Simulation summary

r²SCAN+rVV10 run on KLuTe2 in R-3m finished: unit cell volume (hexagonal axes, 12 atoms) = 404.4 Å³, volume per atom = 33.70 Å³
PBE run on CuPt-ordered Ga₂PAs finished: unit cell volume (hexagonal axes, 12 atoms) = 269.4 Å³, volume per atom = 22.45 Å³
r2SCAN run on FeK₂CsH₆ in No. 139 finished: unit cell volume = 304.8 Å³, number of atoms in the cell = 20
MACE-MPA-0 (machine-learned potential) run on SrBa in Pm-3m finished: unit cell volume = 116.7 Å³, number of formula units Z = 1
HISS run on Sn₈PtCu in No. 21 finished: volume of the conventional unit cell = 470.5 Å³, number of atoms in the cell = 20
r2SCAN run on Pd₂Ni₂TiZrHfAs₄ in No. 6 finished: volume of the conventional unit cell = 181.5 Å³, number of atoms in the cell = 11
r²SCAN+rVV10 run on C16H13ClFN3O2S in P-1 finished: volume of the conventional unit cell = 763.7 Å³, number of atoms in the cell = 74
r2SCAN run on LiPrGe in P-62m finished: unit cell volume = 204.1 Å³, number of formula units Z = 3, volume per atom = 22.68 Å³